Computed values

As5Nb2P3Ta2 (space group P1) by PBEsol → conventional cell volume 203.0 Å³, number of atoms in the cell 12, volume per atom 16.92 Å³
GaSe (space group F-43m) by PET-OMat-S (machine-learned potential) → cell volume (8 atoms) 236.7 Å³